Simulation summary

[HSE06] Ba3Cu2O5 (Immm), (112) slab, terminated by Cu over O, from the bulk band edges: surface electron affinity = 2.87 eV
[r2SCAN+rVV10] PdSiS3 (C2/m), (100) slab, terminated by S over S and Pd, from the bulk band edges: surface electron affinity = 4.78 eV
[r2SCAN] SnS (Cmc21), free-standing 2D crystal, 5 ML: surface electron affinity = 3.44 eV [measured: SnS (Pnma): surface electron affinity = 3.65 eV (single crystal, 300 K, XPS and IPES)]
[PBEsol] SnGe4SSe4 (R3m), (11-20) slab, d_slab = 5.9 Å: surface electron affinity = 4.22 eV